DFT results

r2SCAN+SOC gives a neutral Pd vacancy (next to 4 Nb and 8 Pd) in Nb4Pd5 (I4/mmm) (27-atom cell, Pd-rich) (remark: doubtful: it includes the strain energy of another functional's geometry) a ΔEf of 2.0 eV.
LDA predicts that the neutral silicon vacancy (VSi) (5-fold site) in tetragonal GaPt₇Ca₂Si₃ (#119) (26-site supercell, all Δμ = 0 relative to the elemental phases) (remark: doubtful: it includes the strain energy of another functional's geometry) has a ΔEf of 3.7 eV.
r2SCAN+rVV10 gives the neutral sulfur vacancy (VS) (site 6 of 6) in trigonal SnMo₃S₆Se₂ (#156) (36-site supercell, all Δμ = 0 relative to the elemental phases) a ΔEf of 3.6 eV.
PBEsol predicts that the neutral selenium vacancy (VSe) in monoclinic SnCdCu₂S₃Se (#8) (32-site supercell, all Δμ = 0 relative to the elemental phases) has a ΔEf of 1.5 eV.
MACE-MPA-0 (machine-learned potential) predicts that the neutral lithium vacancy (VLi) in trigonal LiNaSiH₆ (#149) (72-site supercell, all Δμ = 0 relative to the elemental phases) has a ΔEf of 1.4 eV.
AM05 gives neutral antisite titanium on the nickel sublattice (TiNi) (site 2 of 3) in monoclinic Ni₃Pt₄TiSi₈ (#6) (32-site supercell, all Δμ = 0 relative to the elemental phases) (remark: doubtful: it includes the strain energy of another functional's geometry) a ΔEf of 0.0 eV.
OFR2 gives neutral antisite calcium on the magnesium sublattice (CaMg) (site 3 of 3) in tetragonal Sc₄Mg₅Ca (#123) (40-site supercell, all Δμ = 0 relative to the elemental phases) (remark: doubtful: it includes the strain energy of another functional's geometry) a ΔEf of 1.0 eV.
r2SCAN predicts that the neutral palladium vacancy (VPd) in tetragonal Pd₂CaGe₂ (#139) (in the palladium-rich limit) has a ΔEf of 1.5 eV.
r2SCAN+SOC predicts that a neutral S-on-Pt antisite in a sheet of Hf2Pt2S3Se5 (36-atom cell, from the pure elements) (remark: doubtful: it includes the strain energy of another functional's geometry) has a ΔEf of 2.7 eV.
OFR2 predicts that a neutral interstitial hydrogen atom (Hᵢ) in trigonal In₂NP (#156) (36-site supercell, all Δμ = 0 relative to the elemental phases) (remark: doubtful: it includes the strain energy of another functional's geometry) has a ΔEf of -0.3 eV.
LDA gives neutral antisite molybdenum on the silicon sublattice (MoSi) (10-fold site) in tetragonal Mo₃Si₄ (#139) (35-site supercell, μ_Mo at the Mo-rich limit) (remark: doubtful: it includes the strain energy of another functional's geometry) a ΔEf of 1.8 eV.
r2SCAN gives a neutral Bi vacancy in BiBO3 (P21/c) (Bi-rich) a ΔEf of 6.7 eV.
r2SCAN+rVV10 predicts that neutral antisite nickel on the boron sublattice (NiB) in tetragonal Ni₂HfB₂ (#139) (25-site supercell, all Δμ = 0 relative to the elemental phases) has a ΔEf of 2.0 eV.
LDA predicts that the neutral copper vacancy (VCu) (site 2 of 3) in monoclinic Cu₃Ni (#12) (32-site supercell, μ_Ni at the Ni-rich limit) (remark: doubtful: it includes the strain energy of another functional's geometry) has a ΔEf of 1.7 eV.
r2SCAN predicts that the neutral platinum vacancy (VPt) (next to 6 In, 4 Pd and 2 Pt) in monoclinic InPdPt (#12) (36-site supercell, all Δμ = 0 relative to the elemental phases) has a ΔEf of 1.3 eV.
r2SCAN gives the neutral mercury vacancy (VHg) (site 1 of 2) in trigonal ZnHgCdSe₃ (#156) (36-site supercell, all Δμ = 0 relative to the elemental phases) a ΔEf of 2.2 eV.
r2SCAN gives the neutral copper vacancy (VCu) in enargite-type Cu₃PS₄ (under Cu-rich growth conditions, 2a site at x = 0, y = 0.15, z = 0) a ΔEf of 0.4 eV.
r2SCAN gives the neutral tantalum vacancy (VTa) in trirutile Ta₂ZnO₆ (in the tantalum-rich limit) a ΔEf of 15.6 eV.
PET-OMat-S (machine-learned potential) gives neutral antisite gallium on the cobalt sublattice (GaCo) (next to 4 Ga and 4 Zn) in tetragonal Ga₃ZnCo₄ (#123) (32-site supercell, all Δμ = 0 relative to the elemental phases) a ΔEf of 1.1 eV.
PET-OMAD-S (machine-learned potential) gives a neutral Ga-on-In antisite in InGa3P2As2 (P-4m2) (32-atom cell, from the pure elements) a ΔEf of -0.3 eV.
PBEsol gives a neutral interstitial oxygen atom (Oᵢ) in hexagonal Hf₄SnC₂Bi (#187) (32-site supercell, all Δμ = 0 relative to the elemental phases) a ΔEf of -2.3 eV.
r2SCAN gives a neutral Be vacancy in Tc2MnBe16 (R3m) (site 3a at 0 0 0.78, Be-rich) a ΔEf of 0.7 eV.
r2SCAN+D3(BJ)-ATM gives a neutral Ti-on-W antisite in K2TiWN4 (I-4) (40-atom cell, from the pure elements) a ΔEf of 2.0 eV.
r2SCAN gives the neutral cobalt vacancy (VCo) in hexagonal Ta₉Co₂S₆ (#189) (in the cobalt-rich limit) a ΔEf of 1.6 eV.
r2SCAN gives the neutral arsenic vacancy (VAs) (site 3 of 3) in monoclinic In₈PAs₃Sb₄ (#6) (32-site supercell, all Δμ = 0 relative to the elemental phases) a ΔEf of 2.7 eV.
r2SCAN predicts that the neutral tin vacancy (VSn) in hexagonal Sn₄Pd₆Na (#187) (in the tin-rich limit) has a ΔEf of 1.7 eV.
r2SCAN+D3(BJ) gives the neutral gallium vacancy (VGa) (site 3 of 3) in trigonal Al₄Ga₃InSe₈ (#156) (48-site supercell, all Δμ = 0 relative to the elemental phases) a ΔEf of 2.1 eV.
PET-OMAD-S (machine-learned potential) predicts that neutral antisite tungsten on the tantalum sublattice (WTa) in hexagonal W₃Ta₂C₅ (#187) (40-site supercell, all Δμ = 0 relative to the elemental phases) has a ΔEf of -0.1 eV.
r2SCAN+rVV10 gives the neutral lead vacancy (VPb) in cubic PbRhZrLi (#216) (32-site supercell, all Δμ = 0 relative to the elemental phases) (remark: doubtful: it includes the strain energy of another functional's geometry) a ΔEf of 4.4 eV.
r2SCAN predicts that the neutral carbon vacancy (VC) in inverse perovskite InSc₃C (in the carbon-rich limit) has a ΔEf of 2.3 eV.
PET-OMat-S (machine-learned potential) gives the neutral rubidium vacancy (VRb) in monoclinic ZrAg₂Rb₂Se₂Te₂ (#5) (36-site supercell, all Δμ = 0 relative to the elemental phases) a ΔEf of 2.3 eV.
LDA gives a neutral Cu vacancy in CsCuCdSe2 (C2/m) (30-atom cell, from the pure elements) (remark: doubtful: it includes the strain energy of another functional's geometry) a ΔEf of 0.9 eV.